DFT-r2SCAN gives Ti4Pd3Al2 (C2/m) an elastic modulus c46 of 5.5 GPa.

DFT-r2SCAN predicts that LaCoCuSi2 (I-4m2) has an elastic modulus c11 of 207 GPa, an elastic modulus c12 of 52.1 GPa, an elastic modulus c13 of 81.1 GPa, an elastic modulus c33 of 186 GPa, an elastic modulus c44 of 102 GPa and an elastic modulus c66 of 81.2 GPa.

r2SCAN+rVV10 and r2SCAN gives RbCu2TaTe4 (Ama2) an elastic modulus c44 of 14.4 GPa, an elastic modulus c55 of 13.7 GPa and an elastic modulus c66 of 1.7 GPa.

DFT-r2SCAN gives Ta3Mo3N4 (P4mm) an elastic modulus c11 of 609 GPa, an elastic modulus c12 of 262 GPa, an elastic modulus c13 of 182 GPa, an elastic modulus c33 of 532 GPa, an elastic modulus c44 of 138 GPa and an elastic modulus c66 of 275 GPa.

DFT-r2SCAN gives La2HfIn9 (P4/mmm) an elastic modulus c11 of 98.2 GPa, an elastic modulus c12 of 42.9 GPa, an elastic modulus c13 of 43.6 GPa, an elastic modulus c33 of 95.7 GPa, an elastic modulus c44 of 32.1 GPa and an elastic modulus c66 of 28.5 GPa.

DFT-r2SCAN predicts that ZnBe2Te3 (Cc) has an elastic modulus c46 of -9.2 GPa.

DFT-r2SCAN predicts that Hf2NbC2 (C2/c) has an elastic modulus c46 of 24.5 GPa.

DFT-r2SCAN predicts that Ca2Hg (Pnma) has an elastic modulus c44 of 18.0 GPa, an elastic modulus c55 of 12.0 GPa and an elastic modulus c66 of 24.6 GPa.

DFT-r2SCAN gives HfTi5 (Immm) an elastic modulus c11 of 177 GPa, an elastic modulus c12 of 54.2 GPa, an elastic modulus c13 of 62.1 GPa, an elastic modulus c22 of 248 GPa, an elastic modulus c23 of 54.4 GPa and an elastic modulus c33 of 177 GPa.

DFT-r2SCAN predicts that Ca2Sc3Sn4 (P2_1/c) has an elastic modulus c44 of 37.4 GPa, an elastic modulus c55 of 41.3 GPa, an elastic modulus c66 of 48.2 GPa, an elastic modulus c15 of -4.0 GPa, an elastic modulus c25 of -2.9 GPa and an elastic modulus c35 of -0.3 GPa.

DFT-r2SCAN gives ScZnGaSi (Pmmm) an elastic modulus c11 of 188 GPa, an elastic modulus c12 of 58.3 GPa, an elastic modulus c13 of 50.6 GPa, an elastic modulus c22 of 158 GPa, an elastic modulus c23 of 61.3 GPa and an elastic modulus c33 of 137 GPa.

DFT-r2SCAN predicts that ZrTaAs (Pnma) has an elastic modulus c11 of 283 GPa, an elastic modulus c12 of 148 GPa, an elastic modulus c13 of 90.4 GPa, an elastic modulus c22 of 251 GPa, an elastic modulus c23 of 119 GPa and an elastic modulus c33 of 318 GPa.

DFT-r2SCAN predicts that Ba4LaPd3O12 (C2/m) has an elastic modulus c46 of 7.2 GPa.

DFT-r2SCAN gives CdZn3Se4 (P-43m) an elastic modulus c11 of 81.8 GPa, an elastic modulus c12 of 51.2 GPa and an elastic modulus c44 of 34.1 GPa.

r2SCAN+rVV10 gives Bi3InS6 (P21/m) an elastic modulus c11 of 65.4 GPa, an elastic modulus c12 of 15.5 GPa, an elastic modulus c13 of 21.8 GPa, an elastic modulus c22 of 97.4 GPa, an elastic modulus c23 of 31.3 GPa and an elastic modulus c33 of 39.2 GPa.

r2SCAN+rVV10 and r2SCAN predicts that Zn3In2Te6 (R3) has an elastic modulus c15 of -0.5 GPa.

r2SCAN+rVV10 predicts that Ba4PN (P2/m) has an elastic modulus c44 of 1.1 GPa, an elastic modulus c55 of 0.1 GPa, an elastic modulus c66 of 13.5 GPa, an elastic modulus c15 of 0.0 GPa, an elastic modulus c25 of 0.5 GPa and an elastic modulus c35 of 0.3 GPa.

DFT-r2SCAN gives ScCoC2 (Amm2) an elastic modulus c11 of 225 GPa, an elastic modulus c12 of 69.5 GPa, an elastic modulus c13 of 101 GPa, an elastic modulus c22 of 490 GPa, an elastic modulus c23 of 231 GPa and an elastic modulus c33 of 393 GPa.

DFT-r2SCAN gives BaAg2Nb2O7 (Imm2) an elastic modulus c11 of 308 GPa, an elastic modulus c12 of 111 GPa, an elastic modulus c13 of 86.5 GPa, an elastic modulus c22 of 197 GPa, an elastic modulus c23 of 82.6 GPa and an elastic modulus c33 of 131 GPa.

DFT-r2SCAN predicts that SrY2GeN4 (Cmcm) has an elastic modulus c44 of 61.5 GPa, an elastic modulus c55 of 92.8 GPa and an elastic modulus c66 of 78.8 GPa.

DFT-r2SCAN predicts that YMg2Si2 (I4/mmm) has an elastic modulus c11 of 124 GPa, an elastic modulus c12 of 46.7 GPa, an elastic modulus c13 of 43.7 GPa, an elastic modulus c33 of 146 GPa, an elastic modulus c44 of 28.9 GPa and an elastic modulus c66 of 49.2 GPa.

DFT-r2SCAN gives SrIrSn (C2/m) an elastic modulus c46 of 11.2 GPa.

DFT-r2SCAN predicts that Ni3PtSi4 (Pm) has an elastic modulus c46 of -7.9 GPa.

DFT-r2SCAN gives Ba3Al3N5 (P-1) an elastic modulus c45 of -0.6 GPa, an elastic modulus c46 of -12.5 GPa and an elastic modulus c56 of -10.4 GPa.